[r2SCAN+U] Cr₂V₂OF₆ in Fd3̄m (remark: has imaginary modes): largest imaginary phonon frequency = -97 cm^-1, maximum phonon frequency = 566 cm^-1, highest LO phonon frequency at Γ = 544 cm^-1
[r2SCAN] AgGeTaO5 in C2/c (remark: has imaginary modes): largest imaginary phonon frequency = -16 cm^-1, maximum phonon frequency = 948 cm^-1